1. YTlPbI6 [P312]: DFT-HSE06 theoretical E_g 3.9 eV
2. SrSnSi3O9 [P-6c2], Sr vacancy: r²SCAN with HSE06 band edges (remark: further charges may be stable) (-1/-2) level relative to the valence band maximum 2.08 eV, (-1/-2) level's depth below the conduction band minimum 3.65 eV
3. bismuth tantalate (BiTaO4) [Pnna, #52]: DFT-r2SCAN bulk modulus K 105 GPa
4. Co3Ir [Pmmn]: DFT-r2SCAN (remark: metallic, and in good metals electrons carry most of the heat) B/G 2.67, longitudinal elastic wave velocity (v_l) 5.29 km s⁻¹, transverse sound velocity 2.64 km s⁻¹, mean acoustic wave velocity 2.97 km s⁻¹, characteristic Debye temperature Θ 388 K, theoretical minimum κ_L 1.1 W m-1 K-1
5. ErPN2 [P21/m, #11]: r²SCAN shifted to the HSE06 gap long-wavelength index of refraction 2.56, ε_inf 6.58, n at 589 nm 2.19, optical anisotropy Δn in the long-wavelength limit 0.646, birefringence Δn at 589 nm 0.613, direct absorption onset at α = 1 μm⁻¹ 1.04 eV
6. crystalline HfMoC2 on amorphous ZrO2: r²SCAN with HSE06 band edges (remark: a learned potential made the glass; doubtful) p-type SBH 3.822 eV
7. Rb2LiAlF6 [R-3m, #166]: DFT-r2SCAN splitting of the top two valence bands 0.04 eV
8. CsK2PuCl6 [R3, #146]: r²SCAN+rVV10 shifted to the HSE06 gap direct absorption onset at α = 1 μm⁻¹ 6.23 eV, theoretical absorption onset energy minus bandgap 2.46 eV, direct absorption onset at α = 10 μm⁻¹ 6.37 eV, direct absorption coefficient at 589 nm 0.00 per μm, maximum theoretical PV efficiency for a 0.5-micrometer-thick absorber (direct absorption only) 0.0 %
9. Zr2MnPd [P4/mmm, #123]: DFT-r2SCAN ε″ (interband, 0.5 eV) 53, ε″ (interband, 0.75 eV) 35, ε″ (interband, 1 eV) 32, ε″ (interband, 1.25 eV) 26, ε″ (interband, 1.5 eV) 27, ε″ (interband, 2 eV) 19
10. SrCaLa [P4/nmm, #129]: DFT-r2SCAN number of electrons per f.u. not assigned to any atom 0.02
11. Ga2CrSbO8 [Cmmm], at 600 K: r²SCAN+U κ_L along a 6.6 W m-1 K-1, κ_lat (b axis) 4.3 W m-1 K-1, lattice thermal conductivity along the c axis 7.3 W m-1 K-1
12. skutterudite IrP3 [Im-3], S on P's site, in the growth that favours it most: r²SCAN with HSE06 band edges charge-state +1 formation energy (E_F at the VB maximum) 1.19 eV, charge-state 0 formation energy (E_F at the VB maximum) 1.11 eV, charge-state -1 formation energy (E_F at the VB maximum) 1.31 eV
13. Na6WP4 [P63mc, #186]: DFT-r2SCAN average vibrational frequency of the sodium atoms 154 cm^-1, average vibrational frequency of the tungsten atoms 150 cm^-1, average vibrational frequency of the phosphorus atoms 242 cm^-1
14. Sr2I3Cl [C2/m, #12]: r²SCAN+rVV10 electron band mass 1.30 mₑ
15. PbC4NH5S2 [P-1, #2], hole carriers: r²SCAN with spin–orbit coupling thermoelectric power (TEP) at 900 K with doping of 1e+18 per cubic centimetre 715 μV/K, thermoelectric power (TEP) at 900 K with doping of 1e+19 per cubic centimetre 517 μV/K, thermoelectric power (TEP) at 900 K with doping of 1e+20 per cubic centimetre 319 μV/K, thermoelectric power (TEP) at 900 K with doping of 1e+21 per cubic centimetre 122 μV/K
16. MgCdTe2 [P3m1, #156], N replacing Te, growth environment in which the defect forms most readily, lattice site 1b (1/3, 2/3, 0.12): r²SCAN+rVV10 with HSE06 band edges charge-state +1 formation energy (E_F at the VB maximum) 3.25 eV, charge-state 0 formation energy (E_F at the VB maximum) 2.83 eV, charge-state -1 formation energy (E_F at the VB maximum) 2.98 eV